Compound, Symmetry, Method, Result
Ga3In4CuBa2, "P-4m2, no. 115", r2SCAN, average Bader charge of Ba 1.23 e; average Bader charge of Cu -0.40 e; average Bader charge of In -0.18 e; average Bader charge of Ga -0.45 e
In2Cu2O5, "P2/c, no. 13", r2SCAN+U, average Bader charge of Cu 1.15 e; average Bader charge of In 1.97 e; average Bader charge of O -1.25 e
orthorhombic CuBa2Tl2O6, "Cmce, no. 64", r2SCAN+U, average Bader charge of Tl 1.40 e; average Bader charge of Ba 1.56 e; average Bader charge of Cu 1.10 e; average Bader charge of O -1.17 e
La2CuAuAl6, P4mm, r2SCAN, average Bader charge of La 1.41 e; average Bader charge of Cu -2.20 e; average Bader charge of Au -3.07 e; average Bader charge of Al 0.41 e
Zn2IrV, "F-43m, no. 216", r2SCAN, average Bader charge of V 1.14 e; average Bader charge of Ir -1.58 e; average Bader charge of Zn 0.22 e
ZnRh5Ti6, "C2/m, no. 12", r2SCAN, average Bader charge of Ti 1.36 e; average Bader charge of Rh -1.53 e; average Bader charge of Zn -0.53 e
Rh3Sc2Ge5, "Cmc2_1, no. 36", r2SCAN, average Bader charge of Sc 1.59 e; average Bader charge of Rh -0.97 e; average Bader charge of Ge -0.06 e
In3Pd2Sr, "Cmcm, no. 63", r2SCAN, average Bader charge of Sr 1.36 e; average Bader charge of Pd -0.80 e; average Bader charge of In 0.08 e
CoB2O4, "C2/c, no. 15", r2SCAN+U, average Bader charge of Co 1.45 e; average Bader charge of B 2.43 e; average Bader charge of O -1.58 e
ScTiPt6, P4/mmm, r2SCAN, average Bader charge of Sc 1.72 e; average Bader charge of Ti 1.71 e; average Bader charge of Pt -0.57 e